largely disordered Pt3Sr–zirconia interface, interfacial oxygen 7 nm⁻²; DFT-r2SCAN (remark: a learned potential made the glass; this method failed its lab check); effective work function (EWF): 5.235 eV
crystalline Ni3Ti–hafnium oxide interface, interfacial oxygen 2 nm⁻²; DFT-r2SCAN (remark: a learned potential made the glass; this method failed its lab check); effective work function (EWF): 4.076 eV
MoTc–hafnium oxide interface; DFT-r2SCAN (remark: a learned potential made the glass; this method failed a lab check: effective work function on HfO₂); effective work function (EWF): 4.00 eV
crystalline Ru3Al on amorphous HfO2 with 7 O/nm² between them; DFT-r2SCAN (remark: a learned potential made the glass; this method failed its lab check); effective work function (EWF): 4.714 eV
crystalline ZrN on amorphous HfO2 with 7 O/nm² between them; DFT-r2SCAN (remark: a learned potential made the glass; this method failed its lab check); effective work function (EWF): 4.503 eV
Hf3Zr on amorphous Al2O3; DFT-r2SCAN (remark: a learned potential made the glass; this method failed a lab check: effective work function on HfO₂); effective work function (EWF): 3.60 eV